DFT results

| Crystal | Symmetry | Case | Method | Result |
|---|---|---|---|---|
| MoMn4Ir | F-43m | - | r2SCAN | distance to the convex hull 284 meV atom⁻¹; cohesive energy 4.24 eV per atom; density of states at the Fermi energy 0.75 per eV per atom; unenhanced Sommerfeld coefficient γ 10.62 mJ/(mol K²); ρ 11.03 g/cm3; formation energy with SOC 0.038 eV per atom |
| BiNiBa4O8 | Cmmm, #65 | [001] axis strained uniaxially by +1.5% | PBEsol+DMFT | electronic specific-heat coefficient γ 12.56 mJ/(mol K²) |
| Ta2Mn2Mg2O9 | P-3c1, #165 | - | r2SCAN+U | constant-volume heat capacity (Cv, 50 K) 36 J/(mol K); constant-volume heat capacity (Cv, 100 K) 110 J/(mol K); constant-volume heat capacity (Cv, 200 K) 226 J/(mol K); constant-volume heat capacity (Cv, 298 K) 286 J/(mol K); constant-volume heat capacity (Cv, 600 K) 346 J/(mol K); constant-volume heat capacity (Cv, 1000 K) 364 J/(mol K) |
| double perovskite TaInSr2O6 | - | - | r2SCAN | phonon entropy S_ph(50 K) 17 J/(mol K); phonon entropy S_ph(100 K) 65 J/(mol K); phonon entropy S_ph(200 K) 159 J/(mol K); phonon entropy S_ph(298 K) 234 J/(mol K); phonon entropy S_ph(600 K) 389 J/(mol K); phonon entropy S_ph(1000 K) 512 J/(mol K) |
| AlFe2Zr6 | Immm, #71 | - | r2SCAN | distance to the convex hull 136 meV atom⁻¹; cohesive energy 5.30 eV per atom; density of states at the Fermi energy 1.01 per eV per atom; unenhanced Sommerfeld coefficient γ 21.42 mJ/(mol K²); ρ 6.31 g/cm3 |
| Al3PdHf3Si2 | P-62m, #189 | - | r2SCAN | distance to the convex hull 93 meV atom⁻¹; cohesive energy 5.48 eV per atom; density of states at the Fermi energy 0.61 per eV per atom; unenhanced Sommerfeld coefficient γ 12.87 mJ/(mol K²); ρ 8.71 g/cm3; formation energy with SOC -0.672 eV per atom |
| OsNb2B2 | P4/mnc, #128 | - | r2SCAN | distance to the convex hull 24 meV atom⁻¹; cohesive energy 7.34 eV per atom; density of states at the Fermi energy 0.45 per eV per atom; unenhanced Sommerfeld coefficient γ 5.35 mJ/(mol K²); ρ 11.06 g/cm3; formation energy with SOC -0.669 eV per atom |
| Pd7Y3 | C2/m, #12 | - | r2SCAN | distance to the convex hull 27 meV atom⁻¹; cohesive energy 4.98 eV per atom; density of states at the Fermi energy 0.32 per eV per atom; unenhanced Sommerfeld coefficient γ 7.5 mJ/(mol K²); ρ 9.33 g/cm3 |